DFT results

Rb3IBrF in C2/m
functional: r²SCAN+rVV10
volume: 37.8 Å³ per atom

PdSbSe in P213
functional: DFT (r2SCAN)
bulk modulus: 91 GPa

Ca5Ga2N4 in Cmce
functional: DFT (r2SCAN)
thermal expansion at 300 K (a): 11.6 ppm/K
thermal expansion at 300 K (b): 9.9 ppm/K
thermal expansion at 300 K (c): 10.8 ppm/K

Ca2NbWN5 in Cmc21, at 300 K
functional: DFT (r2SCAN)
lattice thermal conductivity within one 100 nm grain (a): 7.2 W/(m K)
lattice thermal conductivity within one 100 nm grain (b): 1.7 W/(m K)
lattice thermal conductivity within one 100 nm grain (c): 2.1 W/(m K)